Computed values

At the r²SCAN level, Ti3Co20B6 (Fm-3m) shows a 11 component of the elastic stiffness tensor in Voigt notation of 394 GPa, a 12 component of the elastic stiffness tensor in Voigt notation of 160 GPa and a 44 component of the elastic stiffness tensor in Voigt notation of 124 GPa.
At the r²SCAN level, Gd3AuO6 (P-1) shows a 44 component of the elastic stiffness tensor in Voigt notation of 57.5 GPa, a 55 component of the elastic stiffness tensor in Voigt notation of 76.4 GPa, a 66 component of the elastic stiffness tensor in Voigt notation of 54.7 GPa, a 14 component of the elastic stiffness tensor in Voigt notation of 5.9 GPa, a 15 component of the elastic stiffness tensor in Voigt notation of -10.2 GPa and a 16 component of the elastic stiffness tensor in Voigt notation of -4.8 GPa.
At the r²SCAN+U level, triclinic Fe1 O8 P2 Te1 (P-1, #2) shows a 11 component of the elastic stiffness tensor in Voigt notation of 54.7 GPa, a 12 component of the elastic stiffness tensor in Voigt notation of -3.0 GPa, a 13 component of the elastic stiffness tensor in Voigt notation of 14.3 GPa, a 22 component of the elastic stiffness tensor in Voigt notation of 27.5 GPa, a 23 component of the elastic stiffness tensor in Voigt notation of 9.3 GPa and a 33 component of the elastic stiffness tensor in Voigt notation of 85.5 GPa.
At the r²SCAN level, Ti3S4 (P63/m) shows a 11 component of the elastic stiffness tensor in Voigt notation of 136 GPa, a 12 component of the elastic stiffness tensor in Voigt notation of 45.7 GPa, a 13 component of the elastic stiffness tensor in Voigt notation of 46.3 GPa, a 33 component of the elastic stiffness tensor in Voigt notation of 168 GPa and a 44 component of the elastic stiffness tensor in Voigt notation of 67.0 GPa.
At the r²SCAN level, orthorhombic Co2 Y1 Zn5 (Immm, #71) shows a 11 component of the elastic stiffness tensor in Voigt notation of 118 GPa, a 12 component of the elastic stiffness tensor in Voigt notation of 68.2 GPa, a 13 component of the elastic stiffness tensor in Voigt notation of 71.0 GPa, a 22 component of the elastic stiffness tensor in Voigt notation of 147 GPa, a 23 component of the elastic stiffness tensor in Voigt notation of 58.8 GPa and a 33 component of the elastic stiffness tensor in Voigt notation of 145 GPa.
According to r²SCAN, monoclinic Ga2 Mn2 Zn1 (C2/m, #12) has a 46 component of the elastic stiffness tensor in Voigt notation of -14.6 GPa.
According to r²SCAN+rVV10, monoclinic C2 Cl4 S2 (P21/c, #14) has a 44 component of the elastic stiffness tensor in Voigt notation of 6.6 GPa, a 55 component of the elastic stiffness tensor in Voigt notation of 10.9 GPa, a 66 component of the elastic stiffness tensor in Voigt notation of 8.7 GPa, a 15 component of the elastic stiffness tensor in Voigt notation of 3.3 GPa, a 25 component of the elastic stiffness tensor in Voigt notation of 2.0 GPa and a 35 component of the elastic stiffness tensor in Voigt notation of 0.0 GPa.
At the r²SCAN level, monoclinic Ba3 In2 (C2/c, #15) shows a 11 component of the elastic stiffness tensor in Voigt notation of 34.0 GPa, a 12 component of the elastic stiffness tensor in Voigt notation of 13.2 GPa, a 13 component of the elastic stiffness tensor in Voigt notation of 15.4 GPa, a 22 component of the elastic stiffness tensor in Voigt notation of 32.4 GPa, a 23 component of the elastic stiffness tensor in Voigt notation of 16.1 GPa and a 33 component of the elastic stiffness tensor in Voigt notation of 36.3 GPa.